{"formula": "Pd12Mn3Ti", "sg": "P4/mmm", "xc": "r2SCAN", "remark": "metallic, and in good metals electrons carry most of the heat", "ratio of bulk modulus to shear modulus": 2.71, "longitudinal wave velocity [km s⁻¹]": 4.91, "transverse sound velocity [km s⁻¹]": 2.44, "mean sound speed [km s⁻¹]": 2.74, "θD [K]": 332, "κ_min [W/mK]": 0.90}
{"formula": "InBS2", "sg": "R-3m", "xc": "r2SCAN", "ratio of bulk modulus to shear modulus": 1.80, "longitudinal wave velocity [km s⁻¹]": 3.02, "transverse sound velocity [km s⁻¹]": 1.70, "mean sound speed [km s⁻¹]": 1.90, "θD [K]": 205, "κ_min [W/mK]": 0.47}
{"formula": "Zn2GaAl", "sg": "Pmma", "xc": "r2SCAN", "remark": "metallic, and in good metals electrons carry most of the heat", "ratio of bulk modulus to shear modulus": 3.21, "longitudinal wave velocity [km s⁻¹]": 4.36, "transverse sound velocity [km s⁻¹]": 2.05, "mean sound speed [km s⁻¹]": 2.30, "θD [K]": 276, "κ_min [W/mK]": 0.76}
{"formula": "Fe(H2PO4)2·2H2O", "sg": "P2_1/c", "xc": "r2SCAN+U+rVV10", "ratio of bulk modulus to shear modulus": 2.00, "longitudinal wave velocity [km s⁻¹]": 5.74, "transverse sound velocity [km s⁻¹]": 3.14, "mean sound speed [km s⁻¹]": 3.51, "θD [K]": 503, "κ_min [W/mK]": 1.6}
{"formula": "IrLa2Si2", "sg": "C2/m", "xc": "r2SCAN", "remark": "metallic, and in good metals electrons carry most of the heat", "ratio of bulk modulus to shear modulus": 2.52, "longitudinal wave velocity [km s⁻¹]": 4.13, "transverse sound velocity [km s⁻¹]": 2.11, "mean sound speed [km s⁻¹]": 2.36, "θD [K]": 246, "κ_min [W/mK]": 0.57}
{"formula": "IrRu4Zr5", "sg": "P4/mmm", "xc": "r2SCAN", "remark": "metallic, and in good metals electrons carry most of the heat", "ratio of bulk modulus to shear modulus": 2.45, "longitudinal wave velocity [km s⁻¹]": 5.48, "transverse sound velocity [km s⁻¹]": 2.82, "mean sound speed [km s⁻¹]": 3.15, "θD [K]": 362, "κ_min [W/mK]": 0.92}
{"formula": "Ga2MgSr2As4", "sg": "C2/m", "xc": "r2SCAN", "ratio of bulk modulus to shear modulus": 1.92, "longitudinal wave velocity [km s⁻¹]": 4.18, "transverse sound velocity [km s⁻¹]": 2.32, "mean sound speed [km s⁻¹]": 2.58, "θD [K]": 266, "κ_min [W/mK]": 0.59}
{"formula": "GaVF3", "sg": "Pm-3m", "xc": "r2SCAN+U", "ratio of bulk modulus to shear modulus": 3.42, "longitudinal wave velocity [km s⁻¹]": 5.16, "transverse sound velocity [km s⁻¹]": 2.37, "mean sound speed [km s⁻¹]": 2.67, "θD [K]": 329, "κ_min [W/mK]": 0.94}
{"formula": "Al2Y3Si2", "sg": "Immm", "xc": "r2SCAN", "ratio of bulk modulus to shear modulus": 1.36, "longitudinal wave velocity [km s⁻¹]": 6.37, "transverse sound velocity [km s⁻¹]": 3.88, "mean sound speed [km s⁻¹]": 4.29, "θD [K]": 455, "κ_min [W/mK]": 1.0}
{"formula": "Ir5Mg2GeB2", "sg": "P4/mbm", "xc": "r2SCAN", "remark": "metallic, and in good metals electrons carry most of the heat", "ratio of bulk modulus to shear modulus": 2.15, "longitudinal wave velocity [km s⁻¹]": 5.29, "transverse sound velocity [km s⁻¹]": 2.83, "mean sound speed [km s⁻¹]": 3.16, "θD [K]": 401, "κ_min [W/mK]": 1.1}
{"formula": "Cu3Ni4Fe", "sg": "I4/mmm", "xc": "r2SCAN", "remark": "metallic, and in good metals electrons carry most of the heat", "ratio of bulk modulus to shear modulus": 2.53, "longitudinal wave velocity [km s⁻¹]": 5.69, "transverse sound velocity [km s⁻¹]": 2.89, "mean sound speed [km s⁻¹]": 3.24, "θD [K]": 434, "κ_min [W/mK]": 1.3}
{"formula": "Pd4Pt3Zn2", "sg": "C2/m", "xc": "r2SCAN", "remark": "metallic, and in good metals electrons carry most of the heat", "ratio of bulk modulus to shear modulus": 3.49, "longitudinal wave velocity [km s⁻¹]": 4.37, "transverse sound velocity [km s⁻¹]": 1.99, "mean sound speed [km s⁻¹]": 2.24, "θD [K]": 273, "κ_min [W/mK]": 0.78}